Calculated properties

[r2SCAN] orthorhombic epsilon-Ga2O3, neutral vacancy on the O sublattice, site 4a at 0.02 0.17 0.14, O-rich: defect formation energy = 4.24 eV
[r2SCAN] SrTiSi2O7 (space group Cmcm), neutral vacancy on the O sublattice, O-rich: defect formation energy = 5.16 eV
[PBEsol] Ti4CoBi2 (space group C2/c), neutral vacancy on the Ti sublattice, 28-atom cell, from the pure elements (remark: doubtful: it relaxed to a cell whose proportions differ from the given one's by over 8%): defect formation energy = 2.10 eV
[MACE-MPA-0 (machine-learned potential)] Fe2Hf3Si4 (space group C2/m), neutral vacancy on the Fe sublattice, 36-atom cell, from the pure elements: defect formation energy = 1.36 eV
[PET-OMat-S (machine-learned potential)] Ba2NiGe (space group R3m), neutral vacancy on the Ge sublattice, 28-atom cell, from the pure elements: defect formation energy = 1.71 eV
[r2SCAN] MnB4 (space group Pnnm), neutral B vacancy, site 4g at 0.23 0.68 0, B-rich: defect formation energy = 1.34 eV
[PBEsol] SrCa2CuF8 (space group P-1), neutral Cu interstitial, 36-atom cell, from the pure elements: defect formation energy = 1.11 eV
[r2SCAN] RbSr2BiO5 (space group Pnma), neutral vacancy on the Bi sublattice, Bi-rich: defect formation energy = 6.68 eV
[r²SCAN+D3(BJ)-ATM] La2Au6Al (space group P-3m1), neutral Au-on-La antisite, 27-atom cell, from the pure elements: defect formation energy = 3.44 eV
[PBEsol] Sr3Ca2Al5Sn (space group P-6m2), neutral vacancy on the Ca sublattice, 33-atom cell, from the pure elements: defect formation energy = 1.45 eV
[r2SCAN] In8PAs6Sb (space group Fmm2), neutral P-on-In antisite (next to 4 As), 32-atom cell, from the pure elements: defect formation energy = 2.59 eV
[r2SCAN] In7AlP8 (space group Fmm2), neutral P interstitial, 32-atom cell, from the pure elements (remark: doubtful): defect formation energy = 3.58 eV